Compound	Functional	Result
Hf<sub>3</sub>Si<sub>5</sub> on silicon doped at 3 × 10²⁰ cm⁻³ with gallium occupying 2/3 of the sites in plane 2	DFT (PBEsol)	separation work 2.75 J m-2
NiSi<sub>2</sub>–Si junction (type A, Pt layer first, Sb fraction 1/3 in atomic layer 0, doping density N = 3 × 10²⁰ cm⁻³)	PBE	separation work 2.15 J m-2; depth of the electron chemical potential in the slab's own bands 0.00 eV; log₁₀ of the contact resistivity for n-type doping -9.26 Ω cm²; log₁₀ of the contact resistivity for p-type doping -8.69 Ω cm²